{"compound": "Y2NiPdO6", "space_group": "#14", "method": "r2SCAN+U shifted to the HSE06 gap", "RI (long-wavelength limit)": 2.44, "ε_∞": 5.95, "index of refraction at 589 nm": 2.62, "static electronic birefringence": 0.069, "589 nm birefringence": 0.088, "Abbe number": 8.9}
{"compound": "defect chalcopyrite zinc thiogallate", "space_group": "#82", "method": "r2SCAN shifted to the HSE06 gap", "RI (long-wavelength limit)": 2.33, "ε_∞": 5.45, "index of refraction at 589 nm": 2.43, "static electronic birefringence": 0.005, "589 nm birefringence": 0.008, "Abbe number": 18}